Computed values

crystal	space group	theory	result	lab value
MgTa2Pd9	I4/mmm	r²SCAN	shear modulus 74 GPa; Young's modulus 197 GPa	-
L21 InAu2Yb	-	r²SCAN	shear modulus 20.0 GPa; Young's modulus 55.7 GPa; Poisson ratio 0.39; density 13.5 g/cm³; hydrostatic bulk modulus 85.1 GPa; universal anisotropy index 0.57	-
cubic Tl3CrSe4 (thallium chromium selenide)	I-43m	r2SCAN+rVV10	shear modulus 9.0 GPa; Young's modulus 24.5 GPa; Poisson ratio 0.36; density 7.24 g/cm³; hydrostatic bulk modulus 29.5 GPa; universal anisotropy index 1.1	-
MoSi2-type PdZr2	-	r²SCAN	shear modulus 50.2 GPa; Young's modulus 133 GPa; Poisson ratio 0.33; density 7.99 g/cm³; hydrostatic bulk modulus 129 GPa; universal anisotropy index 0.48	PdZr2 (amorphous): density = 7.97 g/cm³ (melt-spun metallic glass, nominal composition)
rhombohedral ZrIBr	R3m	r2SCAN+D4	shear modulus 18 GPa; Young's modulus 45 GPa	-
orthorhombic intermetallic La2ScZrPt2	Ibam	r²SCAN	shear modulus 21.6 GPa; Young's modulus 59.7 GPa; Poisson ratio 0.38; density 8.77 g/cm³; hydrostatic bulk modulus 84.5 GPa; universal anisotropy index 1.0	-
rhombohedral Ag7MgF12 (silver magnesium fluoride)	R-3	r²SCAN	shear modulus 8.0 GPa; Young's modulus 21.4 GPa; Poisson ratio 0.34; density 4.11 g/cm³; hydrostatic bulk modulus 22.2 GPa; universal anisotropy index 0.75	-
monoclinic Ir5In2B4 (iridium indium boride)	Cm	r²SCAN	shear modulus 61.7 GPa; Young's modulus 169 GPa; Poisson ratio 0.37; density 13.9 g/cm³; hydrostatic bulk modulus 208 GPa	-
trigonal germanium selenide	P3m1	r2SCAN+D4	shear modulus 15 GPa; Young's modulus 36 GPa	-
SrPtGa	P213	r²SCAN	shear modulus 13.0 GPa; Young's modulus 36.6 GPa; Poisson ratio 0.41; density 7.77 g/cm³; hydrostatic bulk modulus 64.2 GPa; universal anisotropy index 0.52	-
orthorhombic silver indium selenide	-	r2SCAN+rVV10	shear modulus 12.4 GPa; Young's modulus 34.5 GPa; Poisson ratio 0.39; density 5.72 g/cm³; hydrostatic bulk modulus 52.9 GPa; universal anisotropy index 0.29	AgInSe2 (chalcopyrite, I-42d): density = 5.82 g/cm³ (298 K), bulk modulus = 42 GPa
monoclinic Pr2PbSi2Se8	Cc	r²SCAN	shear modulus 14 GPa; Young's modulus 38 GPa	-
Y2IrGe	P21/m	r²SCAN	shear modulus 31 GPa; Young's modulus 83 GPa	-
HfTi2Ni3PdAs4	Pm	r²SCAN	shear modulus 65.7 GPa; Young's modulus 172 GPa; Poisson ratio 0.30; density 8.32 g/cm³; hydrostatic bulk modulus 146 GPa; universal anisotropy index 0.11	-
MgZnMo4O8	F-43m	r2SCAN+U	shear modulus 42 GPa; Young's modulus 117 GPa	-
tetragonal copper magnesium tin selenide	I-42m	r²SCAN	shear modulus 22.2 GPa; Young's modulus 59.2 GPa; Poisson ratio 0.33; density 5.06 g/cm³; hydrostatic bulk modulus 59.4 GPa; universal anisotropy index 0.99	density = 5.188 g/cm³ (tetragonal, polycrystal, directly measured)
monoclinic ThCaSrPo4	P2/m	r²SCAN	shear modulus 15 GPa; Young's modulus 37 GPa	-
rhombohedral Sr4MnTi3O12 (strontium manganese titanium oxide)	R-3m	r2SCAN+U	shear modulus 119 GPa; Young's modulus 294 GPa	-
trigonal CaZnVF6 (calcium zinc vanadium fluoride)	P-31c	r2SCAN+U	shear modulus 29.7 GPa; Young's modulus 79.5 GPa; Poisson ratio 0.34; density 3.76 g/cm³; hydrostatic bulk modulus 78.9 GPa; universal anisotropy index 1.0	-
tetragonal intermetallic LaYPd6	P4/mmm	r²SCAN	shear modulus 52.4 GPa; Young's modulus 138 GPa; Poisson ratio 0.32; density 10.1 g/cm³; hydrostatic bulk modulus 127 GPa; universal anisotropy index 0.10	-
rhombohedral Cr2PdC (chromium palladium carbide)	R3m	r²SCAN	shear modulus 61.1 GPa; Young's modulus 162 GPa; Poisson ratio 0.33; density 7.70 g/cm³; hydrostatic bulk modulus 155 GPa; universal anisotropy index 0.41	-
orthorhombic intermetallic TiPt2Zn	Pmmn	r²SCAN	shear modulus 73.4 GPa; Young's modulus 197 GPa; Poisson ratio 0.34; density 14.2 g/cm³; hydrostatic bulk modulus 209 GPa; universal anisotropy index 0.82	-
trigonal La3Al2CrO9 (lanthanum aluminum chromium oxide)	P-3m1	r2SCAN+U	shear modulus 134 GPa; Young's modulus 331 GPa; Poisson ratio 0.24; density 6.64 g/cm³; hydrostatic bulk modulus 209 GPa; universal anisotropy index 0.02	-
Zr2Rh4Pd2B	I4/mmm	r²SCAN	shear modulus 86.7 GPa; Young's modulus 230 GPa; Poisson ratio 0.33; density 10.4 g/cm³; hydrostatic bulk modulus 220 GPa; universal anisotropy index 0.14	-